Calculated properties

At the DFT-r2SCAN level, Y5IrPd4 (space group P4/mmm, no. 123) shows a colour CIELAB (L*) of 75, a colour CIELAB (a*) of 3, a colour CIELAB (b*) of 16 and a colour CIELAB (C*) of 16.